Computed values

Within r²SCAN, CdPb$_{5}$S$_{5}$Se (P3m1) is found to have a unit cell volume of 311.6 Å³ and a number of formula units Z of 1.
Within GGA-PBE, CrSm$_{2}$O$_{6}$ (C2/c) is found to have a unit cell volume (36 atoms) of 479.5 Å³ and a volume per atom of 13.32 Å³.